Calculated properties

r2SCAN meta-GGA run on intermetallic Ba2SrCa6 in C2/m, No. 12 finished: 5p orbital population per Ba atom (occupied states) = 6.0, Ba 5p-band center vs. E_F (occupied states) = -14.54 eV
r2SCAN+rVV10 run on ZnGeAs2(100) (I-42d)/CdSnP2(100) (I-42d) heterointerface, lattice match 2 (remark: not checked against measurements) finished: valence band offset ΔE_v (positive if lower in the substrate) = 0.39 eV, conduction band offset ΔE_c (positive if lower in the substrate) = 0.15 eV
r2SCAN meta-GGA run on intermetallic Sr3Ni2Zn4 in C2/m, No. 12 finished: CIE L* = 82, redness (a*) = 0.00, CIELAB b* = 2, chroma in the CIE L*a*b* colour space = 2
HSE06 hybrid DFT run on Ca2MgO3 (calcium magnesium oxide) in P-3m1, No. 164 finished: theoretical minimum direct band gap = 5.931 eV